Calculated properties

ScHfO (space group P4/nmm, tetragonal); SevenNet-0 (machine-learned potential); unit-cell volume (Z = 2) 91.88 Å³